Calculated properties

Formula, Symmetry, Case, Theory, Remark, Result
CsLuNb6Cl18, #163, -, r2SCAN, -, distance to the convex hull 0.0 meV per atom; cohesive energy per atom 4.37 eV per atom; mass density 3.85 g/cm^3
AgClF2, #2, -, r2SCAN+rVV10, -, mean atomic volume 19.9 Å³/atom
ScNb6Sn5, #166, -, r2SCAN, -, formation energy -0.31 eV per atom
NaCuUTe3, Cmcm, -, r2SCAN+rVV10, -, formation energy -0.84 eV per atom
Cs2AgVSe4, #70, -, r2SCAN+rVV10, -, vanadium electric field gradient (Vzz) 1.61 ×10²¹ V/m²; vanadium electric field gradient (EFG) asymmetry parameter 0.45; unsigned quadrupole coupling constant (QCC) of V 2.02 MHz; highest zero-field quadrupole resonance frequency of the V nuclei 0.424 MHz; selenium electric field gradient (Vzz) -8.73 ×10²¹ V/m²; selenium electric field gradient (EFG) asymmetry parameter 0.83
Mg3Mo2O6, C2/c, -, r2SCAN+U, -, mean atomic volume 10.8 Å³/atom
HfCo4Sn6, I-42m, -, r2SCAN, -, avg. Bader charge (Hf) 1.49 e; avg. Bader charge (Co) -0.56 e; avg. Bader charge (Sn) 0.12 e
Pd7Pt, #225, -, r2SCAN, "metallic, and in good metals electrons carry most of the heat", B/G 3.42; longitudinal speed of sound 4.52 km s⁻¹; shear wave velocity 2.07 km s⁻¹; mean sound speed 2.34 km s⁻¹; TD 282 K; minimum lattice contribution to the thermal conductivity 0.79 W/m-K
alpha-aluminum(III) oxide, -, pair made of a F-on-O substitution and a Zn-on-Al substitution, HSE06, -, association energy (isolated defects minus complex) for F_O^+ + Zn_Al^0 ⇌ (F_O–Zn_Al)^+ 0.39 eV; association energy (isolated defects minus complex) for F_O^+ + Zn_Al^- ⇌ (F_O–Zn_Al)^0 0.86 eV; association energy (isolated defects minus complex) for F_O^- + Zn_Al^- ⇌ (F_O–Zn_Al)^2- 0.89 eV
AmGe(PO4)2, #12, -, HSE06, -, "theoretical smallest direct band-gap energy Eg,dir 1.73 eV"
Mg5V3O8, #166, -, r2SCAN+U, -, maximum local moment m_max 2.20 μB; magnetization 0.00 T; magnetic energy difference ΔE = E_other − EFM (lowest-energy other order) -184 meV per magnetic atom
Ca3SiBr2, Immm, -, r2SCAN+rVV10, -, net magnetic moment μ 0.00 μB/atom